Calculated properties

formula & symmetry & method & result \\
\hline
TiAu2 & I4/mmm & optB88-vdW & cell volume 103.1 Å³; number of formula units Z 2 \\
BSb & I4/mmm & PBE & cell volume (4 atoms) 63.08 Å³ \\
VTaO4 & P2/c & PBEsol & cell volume 128.6 Å³; number of formula units Z 2 \\
VNbC & P3m1 & PBEsol & cell volume 36.78 Å³; number of formula units Z 1; volume per atom 12.26 Å³ \\
ThCuBiO & P4/nmm & r²SCAN & cell volume (Z = 2) 157.7 Å³ \\
RbCr2F6 & C2/c & r²SCAN+U & cell volume (Z = 4) 559.1 Å³; volume per atom 15.53 Å³ \\
Hf3ZrO8 & I-42m & SevenNet-l3i5 (machine-learned potential) & cell volume 273.3 Å³; number of formula units Z 2; volume per atom 11.39 Å³ \\
Tl2ZnSnTe4 & I-42m & r²SCAN+rVV10 & cell volume 504.8 Å³; number of atoms in the cell 16 \\
C8H6ClN & P-1 & r²SCAN+D3(BJ) & cell volume (Z = 2) 355.0 Å³ \\
MgHfTiO5 & Cmc21 & r²SCAN & cell volume (32 atoms) 391.4 Å³; volume per atom 12.23 Å³ \\
VS2 & Pa-3 & MACE-MPA-0 (machine-learned potential) & cell volume (12 atoms) 193.1 Å³; volume per atom 16.09 Å³ \\
fluorite-type NiSi2 & - & GFN1-xTB (tight binding) & cell volume (12 atoms) 179.5 Å³ \\